Computed values

HSE06+D3 gives LiEuPSe4 (Ama2) a spin moment of Eu of 6.91 μB.